cesium niobium oxide CsNbO3 (R3m); LDA (remark: doubtful: the cell is unstable against strain in DFT); polycrystalline Young's modulus (Hill): 103.5 GPa; Poisson's ratio (Hill): 0.343; polycrystalline longitudinal sound velocity: 4.976 km/s; transverse sound velocity vt of the polycrystalline aggregate: 2.436 km/s; elastic-constant Debye temperature TD: 338.0 K